Calculated properties

Within r2SCAN+U, cubic Cr3Ni2RbCsO12 (P213) is found to have a unit cell volume (Z = 4) of 1113 Å³.

Within PBEsol, monoclinic Al6Zn4AgMg (C2/m) is found to have a conventional cell volume (Z = 2) of 384.1 Å³.

Within r2SCAN, rhombohedral RhF3 (R-3c) is found to have a conventional cell volume (hexagonal axes) of 281.0 Å³ and a number of atoms in the cell of 24.

Within r2SCAN, orthorhombic PtPdIrTh (Pmmm) is found to have a unit cell volume of 72.76 Å³, a number of formula units Z of 1 and a volume per atom of 18.19 Å³.

Cs2LiScCl6 (Fm-3m) was studied in PBE0, where its cell volume equals 1102 Å³ and its number of atoms in the cell equals 40.

tetragonal CoAu2MgC (P4/mmm) was studied in MS-B86bl, where its unit cell volume equals 72.07 Å³ and its number of formula units Z equals 1.

monoclinic SiSSe (Cc) was studied in PET-OMat-S (machine-learned potential), where its conventional cell volume equals 307.3 Å³ and its number of atoms in the cell equals 12.

Within r2SCAN+rVV10, La2MnO4 (I4/mmm) is found to have a unit cell volume (Z = 2) of 193.8 Å³.

rhombohedral CuSiAsTe (R3m) was studied in PBEsol, where its unit cell volume (hexagonal axes, Z = 3) equals 277.8 Å³.

orthorhombic SnPbMg2S4 (Pmm2) was studied in HSE06, where its cell volume V (8 atoms) equals 175.2 Å³.

Within SG4, orthorhombic PdGe2 (Pnnm) is found to have a volume of the unit cell of 102.7 Å³ and a number of atoms in the cell of 6.

Within PBEsol, hexagonal ordered Zr0.5Ti0.5B2 (P6/mmm) is found to have a unit cell volume of 55.30 Å³ and a number of atoms in the cell of 6.